| Formula | Symmetry | Functional | Cohesive energy including spin-orbit coupling [eV atom⁻¹] |
|---|---|---|---|
| CaPt(BO3)2 | R-3 | r2SCAN | 5.91 |
| cubic magnesium hafnium sulfide (Mg6HfS8) | Fm-3m | r2SCAN | 4.34 |
| K2Cu2OsO6 | R-3m | r2SCAN | 4.32 |
| monoclinic sodium yttrium osmium oxide (NaY2OsO6) | P2_1/c | r2SCAN | 6.07 |